Ni2CaSiAs [I4mm, no. 107] | PET-OMat-S (machine-learned potential) | conventional cell volume: 158.7 Å³ | number of formula units Z: 2